zinc-blende AlP in F-43m, Al 2p3/2 core level by hybrid DFT (HSE06) → core-level binding energy referenced to the VBM 72.29 eV
α-iron sesquioxide in R$\bar{3}$c, O 1s XPS peak by r²SCAN+U → core-level binding energy referenced to the VBM 528.17 eV
sulvanite-type copper tantalum sulfide in P$\bar{4}$3m, Ta 4f XPS peak, reference: tantalum, in space group 229 by DFT (r2SCAN) → core-level binding energy referenced to the VBM 23.36 eV, core-level binding energy shift 1.76 eV, initial-state shift 0.82 eV, final-state screening contribution to the chemical shift 0.94 eV